Simulation summary

1. Tb₂PtAl₆Si₄ [R3̄m]: r2SCAN meta-GGA superconducting temperature at other mu star without 4f moments (0.10) 0.00 K, superconducting temperature at other mu star without 4f moments (0.16) 0.00 K